Simulation summary

Q: What does r2SCAN give for Fe5Sn in P-3m1?
A: The abs. cross section per particle volume (small sphere in water, 400–700 nm) is 17 μm²/μm³ and the abs. cross section per particle volume (small sphere in water, 700–1350 nm) is 5.4 μm²/μm³.